First-principles data

YScCuNi (space group F-43m, No. 216), at the lattice parameters of YScIrNi / PBEsol+DMFT / γ 8.276 mJ/(mol K²)
Ti<sub>2</sub>CO, (110)-oriented slab, around 8 Å in thickness / PBEsol+DMFT / γ 4.972 mJ/(mol K²)